Simulation summary

Sc2(CH2O2N)(OCN)(OH)3F in P1 / HSE06 / calculated minimum vertical gap between the valence and conduction bands: 6.30 eV / volumetric mass density: 2.15 g/cm³ / energy above the convex hull of competing phases: 63 meV atom⁻¹
Ag3AsSe4 in Pmn21 / r²SCAN+rVV10 shifted to the HSE06 gap / calculated absorption onset energy minus bandgap: 0.12 eV / optical absorption edge at 10 μm⁻¹ (direct transitions only): 1.88 eV / absorption coefficient at 589 nm from direct transitions: 21 per μm / maximum theoretical PV efficiency for a 0.5-micrometer-thick absorber (direct absorption only): 26.5 %
Al8Pt4IrCo in No. 12, (010) biaxial strain, ε = -2.4% / r²SCAN+rVV10 / calculated band gap Eg: 0.00 eV
Au3Sr2P in No. 25 / r2SCAN / nearest-neighbour bond length d(Au–P): 2.44 Å / NN Au–Au separation: 2.74 Å / nearest-neighbour bond length d(Sr–Au): 3.21 Å / nearest-neighbour bond length d(Sr–P): 3.28 Å
MoCdLi2F8 in No. 12 / r²SCAN+U / energy above the convex hull: 57 meV atom⁻¹ / volumetric mass density: 4.19 g/cm³
Sc3As2P in No. 164 / r2SCAN (remark: metallic, and in good metals electrons carry most of the heat) / Pugh ratio (K/G): 1.50 / longitudinal speed of sound: 6.41 km s⁻¹ / transverse sound velocity: 3.80 km s⁻¹ / average sound speed v_avg: 4.21 km s⁻¹ / Debye temperature: 463 K / minimum lattice thermal conductivity: 1.1 W m⁻¹ K⁻¹
Ta5Nb4Mo in P4/mmm / r2SCAN / mean Bader basin volume V_Bader of Ta: 18.1 Å3 / mean Bader basin volume V_Bader of Nb: 17.1 Å3 / mean Bader basin volume V_Bader of Mo: 18.3 Å3
AlGa2ZnBa in No. 119, under uniaxial strain of -2% in the [001] direction / r2SCAN / lowest zone-center optical phonon frequency (negative if imaginary): 72.80 cm-1